Calculated properties

SrCaRuGa (space group Pm) / r2SCAN+D3(BJ)-ATM / calculated energy band gap 0.00 eV
Ga3CuHf3 (space group C2/m) / DFT (r2SCAN) / E_f -0.52 eV atom⁻¹
2D heterostructure WTeS/MoTe2 / r2SCAN+rVV10 / interfacial binding energy (Eb) 17.7 meV/Å² / van der Waals gap 3.60 Å / interface dipole potential step 0.126 eV
InSc8S4(1 0 0) slab (space group I4/m) / DFT (r2SCAN) / surface formation energy 0.94 J/m²